DFT results

1. Ba2FeS4 [Pnma, orthorhombic]: HSE06+D3 unit cell volume 687.1 Å³, number of atoms in the cell 28
2. Bi4SeSTe4 [Pm, monoclinic]: r2SCAN+D3(BJ) unit cell volume 327.8 Å³, number of formula units Z 1, volume per atom 32.78 Å³
3. Ir3Co4Ag [Cm, monoclinic]: PBEsol cell volume 203.5 Å³, number of formula units Z 2
4. Al2AsBi [I-42d, tetragonal]: PBEsol unit cell volume 431.5 Å³, number of formula units Z 4, volume per atom 26.97 Å³
5. Ba7AgGa5Se15 [P31c, trigonal]: r2SCAN+rVV10 unit-cell volume (Z = 2) 1625 Å³, volume per atom 29.02 Å³
6. Na2CO3 [C2/m, monoclinic]: PBEsol cell volume V 274.4 Å³, number of formula units Z 4
7. Ta2CN [Imm2, orthorhombic]: PBE volume of the unit cell (Z = 2) 89.93 Å³
8. AlBN2 [P-4m2, tetragonal]: r²SCAN unit cell volume (Z = 2) 64.17 Å³
9. Mo [Im-3m]: PBEsol volume of the conventional unit cell (2 atoms) 30.67 Å³
10. CaCo2O4 [P21/m, monoclinic]: r²SCAN cell volume (Z = 2) 149.1 Å³, volume per atom 10.65 Å³
11. Cr5Pb [Cmmm, orthorhombic]: PBEsol (remark: doubtful) cell volume V (12 atoms) 161.4 Å³
12. BaSnMo2O6 [R3m, rhombohedral]: r²SCAN volume of the unit cell (hexagonal axes) 397.5 Å³, number of formula units Z 3, volume per atom 13.25 Å³
13. Li2BeGe [Imm2]: SevenNet-l3i5 (machine-learned potential) cell volume V 101.8 Å³, number of atoms in the cell 8, volume per atom 12.73 Å³
14. Cs5As6F [P-6m2, hexagonal]: r2SCAN+rVV10 volume of the unit cell 457.0 Å³, number of formula units Z 1
15. ordered Mg0.25Zn0.75O [Pmm2, orthorhombic]: BLYP+D3 volume of the conventional unit cell (8 atoms) 99.85 Å³
16. SrCdInSbO6 [R3, rhombohedral]: HSE06 cell volume (hexagonal axes, Z = 3) 411.0 Å³
17. AgCuSe [Cmcm, orthorhombic]: HSE06 unit cell volume (12 atoms) 253.1 Å³
18. zinc-blende SnC [F-43m, cubic]: PBE unit cell volume 131.7 Å³, number of formula units Z 4
19. Cd3AsAt3 [Pmm2, orthorhombic]: r2SCAN+rVV10 unit-cell volume (Z = 1) 266.1 Å³
20. ScPb2TaSe6 [Fm-3m]: PBEsol unit cell volume 1038 Å³, number of formula units Z 4
21. RbPb2PuCl8 [Pmmm, orthorhombic]: r2SCAN+rVV10 volume of the unit cell 342.5 Å³, number of atoms in the cell 12
22. Rb2CdZn2O4 [C2/m]: HSE06 volume of the unit cell (Z = 2) 294.1 Å³
23. LuRhF6 [R-3, rhombohedral]: PBEsol (remark: doubtful: two programs disagree under PBEsol) conventional cell volume (hexagonal axes) 359.1 Å³, number of atoms in the cell 24
24. hcp Sc [P63/mmc]: r²SCAN cell volume (2 atoms) 49.82 Å³